amorphous As8Sb8Te84 by r2SCAN with HSE06's shift (remark: a learned potential made the glass) → refractive index at a wavelength of 1550 nm 4.951
amorphous Sb24Ge14Te62 by r2SCAN with HSE06's shift (remark: a learned potential made the glass) → refractive index at a wavelength of 1550 nm 4.725
amorphous Ge30Sb8Se35Te27 by r2SCAN with HSE06's shift (remark: a learned potential made the glass) → refractive index at a wavelength of 1550 nm 3.419
amorphous In20Ga8S66Se6 by r2SCAN with HSE06's shift (remark: a learned potential made the glass) → refractive index at a wavelength of 1550 nm 2.348